DFT results

crystal, symmetry, case, functional, calculated energy band gap [eV]
In1 Ru1 Sc2, "P4/mmm, No. 123", under 4.5 GPa, GGA-PBEsol, 0.00
O4 Pu1 Y1, "P4/mmm, No. 123", -, r²SCAN, 0.58
Cu1 Hf1 Si2, "P4/nmm, No. 129", -, r²SCAN, 0.00
Cl1 H2 I3 Np2, "P3m1, No. 156", -, HSE, 2.57